Simulation summary

## RuZn₂Ga in No. 11
DFT-r2SCAN results
elastic shear modulus: 54.9 GPa
Young modulus: 146 GPa
Poisson's ratio σ: 0.33
calculated density: 9.06 g cm⁻³
bulk modulus of elasticity: 141 GPa
universal anisotropy index A^U: 2.8

## La₂MnAl₃ in No. 166
DFT-r2SCAN results
elastic shear modulus: 46.4 GPa
Young modulus: 113 GPa
Poisson's ratio σ: 0.21
calculated density: 5.12 g cm⁻³
bulk modulus of elasticity: 65.1 GPa
universal anisotropy index A^U: 0.05

## MgTiAl₂ in No. 123
DFT-r2SCAN results
elastic shear modulus: 76.1 GPa
Young modulus: 177 GPa
Poisson's ratio σ: 0.17
calculated density: 3.12 g cm⁻³
bulk modulus of elasticity: 88.3 GPa
universal anisotropy index A^U: 0.19

## VNi₂Al₅ in No. 139
DFT-r2SCAN results
elastic shear modulus: 90.3 GPa
Young modulus: 225 GPa
Poisson's ratio σ: 0.24
calculated density: 4.76 g cm⁻³
bulk modulus of elasticity: 146 GPa
universal anisotropy index A^U: 0.42